First-principles data

When the As (0001)/SiB<sub>3</sub> (110) interface is calculated with r²SCAN+rVV10 (remark: this method failed a lab check: work of separation), the work of separation is 1.69 J/m².
When rhombohedral Ta<sub>2</sub>V<sub>3</sub>W (space group R-3m, no. 166) is calculated with HISS+SOC, the density of states within about 0.2 eV of the Fermi level is 0.225 states/eV per atom.
We ran DFT-PBEsol on RbBeAs (space group P-6m2) and found that its elastic constant C13 is 7.43 GPa, its elastic constant C33 is 72.07 GPa, its elastic constant C44 is 18.17 GPa, its Poisson's ratio (Hill average) is 0.204, its longitudinal speed of sound in a polycrystal is 4.522 km/s and its transverse speed of sound in a polycrystal is 2.757 km/s.
When trigonal W<sub>2</sub>MoTe<sub>4</sub>Se<sub>2</sub> (space group P3m1, no. 156) is calculated with r²SCAN+rVV10, the electrons per atom (filled shells, Te 5p) is 4.1, the band centre from the valence band top (filled shells, Te 5p) is -3.32 eV, the electrons per atom (filled shells, Se 4p) is 4.2 and the band centre from the valence band top (filled shells, Se 4p) is -3.85 eV.
We ran r²SCAN+U on monoclinic V(BF<sub>4</sub>)<sub>2</sub> (space group C2/c, no. 15) and found that its magnetisation is 0.23 T.
When tetragonal La<sub>2</sub>NiIr<sub>4</sub>As<sub>3</sub> (space group P-4m2, no. 115) is calculated with DFT-r2SCAN, the sizes of spin moments (with spin-orbit coupling, Ni) is 0.53 μB.
We ran DFT-r2SCAN on tetragonal RhIr<sub>4</sub>Al<sub>5</sub> (space group P4/mmm, no. 123) and found that its bulk modulus is 245 GPa.
We ran r²SCAN+rVV10 on Sr6Bi2AsSe (space group P21/c) and found that its magnetisation is 0.030 T and its spin polarisation at Fermi level is 91 %.
When LiBa2AgAs2 (space group P-6m2) is calculated with PET-OMAD-S+D3(BJ) (machine-learned potential), the bulk modulus is 46 GPa.
When NaInSe<sub>2</sub> (10-14) contacted by Au (100) is calculated with r²SCAN+rVV10 with HSE06 band edges (remark: this method failed a lab check: a barrier's change between two metals on one substrate), the electron barrier is 0.321 eV and the hole barrier is 1.46 eV.
When orthorhombic Sr<sub>2</sub>Mg<sub>3</sub>S<sub>5</sub> (space group Pmn2<sub>1</sub>, no. 31) is calculated with DFT-r2SCAN, the calculated least direct gap is 2.65 eV.
When tetragonal Cs<sub>2</sub>InH<sub>5</sub> (space group P4/mmm, no. 123) is calculated with BLYP, the mean electron effective mass is 0.42 m_e.